We ran r²SCAN on Ag₄Al₇ (No. 8) and found that its reflectivity at 450 nm is 77 %, its reflectivity at 550 nm is 76 %, its reflectivity at 633 nm is 78 % and its reflectivity at 650 nm is 79 %.
We ran r2SCAN+rVV10 on In₃Sb (No. 194) and found that its reflectivity at 450 nm is 84 %, its reflectivity at 550 nm is 83 %, its reflectivity at 633 nm is 82 % and its reflectivity at 650 nm is 82 %.
When HfRhP (No. 62) is calculated with r²SCAN, the reflectivity at 450 nm is 49 %, the reflectivity at 550 nm is 54 %, the reflectivity at 633 nm is 54 % and the reflectivity at 650 nm is 54 %.
When Nb4InC2As (P-6m2) is calculated with r²SCAN, the reflectivity at 450 nm is 49 %, the reflectivity at 550 nm is 52 %, the reflectivity at 633 nm is 49 % and the reflectivity at 650 nm is 49 %.
We ran r²SCAN on Sc₅Mg₂Ni₂Au (No. 127) and found that its reflectivity at 450 nm is 52 %, its reflectivity at 550 nm is 49 %, its reflectivity at 633 nm is 53 % and its reflectivity at 650 nm is 54 %.
When YTiN₂ (No. 166) is calculated with r²SCAN, the reflectivity at 450 nm is 20 %, the reflectivity at 550 nm is 19 %, the reflectivity at 633 nm is 24 % and the reflectivity at 650 nm is 30 %.
We ran r²SCAN on Nb₃Al₂ (No. 127) and found that its reflectivity at 450 nm is 50 %, its reflectivity at 550 nm is 50 %, its reflectivity at 633 nm is 50 % and its reflectivity at 650 nm is 50 %.
When CaAg₄P₂ (No. 166) is calculated with r²SCAN, the reflectivity at 450 nm is 42 %, the reflectivity at 550 nm is 48 %, the reflectivity at 633 nm is 49 % and the reflectivity at 650 nm is 49 %.
When Rh6CuGa5 (Cmmm) is calculated with r²SCAN, the reflectivity at 450 nm is 49 %, the reflectivity at 550 nm is 49 %, the reflectivity at 633 nm is 50 % and the reflectivity at 650 nm is 50 %.
We ran r²SCAN on YGa₂Sn₂ (No. 63) and found that its reflectivity at 450 nm is 73 %, its reflectivity at 550 nm is 71 %, its reflectivity at 633 nm is 73 % and its reflectivity at 650 nm is 74 %.
We ran r²SCAN on YPd6O8 (Fm-3m) and found that its reflectivity at 450 nm is 30 %, its reflectivity at 550 nm is 31 %, its reflectivity at 633 nm is 31 % and its reflectivity at 650 nm is 31 %.
When TiRhPtAu (No. 119) is calculated with r²SCAN, the reflectivity at 450 nm is 65 %, the reflectivity at 550 nm is 57 %, the reflectivity at 633 nm is 58 % and the reflectivity at 650 nm is 58 %.
When La2Au3Si3 (Pmmn) is calculated with r²SCAN, the reflectivity at 450 nm is 45 %, the reflectivity at 550 nm is 49 %, the reflectivity at 633 nm is 49 % and the reflectivity at 650 nm is 49 %.
When Ni₄Rh (No. 139) is calculated with r²SCAN, the reflectivity at 450 nm is 71 %, the reflectivity at 550 nm is 70 %, the reflectivity at 633 nm is 73 % and the reflectivity at 650 nm is 73 %.
We ran r²SCAN on La₃Pd₄Sb₄ (No. 71) and found that its reflectivity at 450 nm is 41 %, its reflectivity at 550 nm is 43 %, its reflectivity at 633 nm is 47 % and its reflectivity at 650 nm is 48 %.
When ZrIrPdAl (No. 216) is calculated with r²SCAN, the reflectivity at 450 nm is 34 %, the reflectivity at 550 nm is 38 %, the reflectivity at 633 nm is 41 % and the reflectivity at 650 nm is 43 %.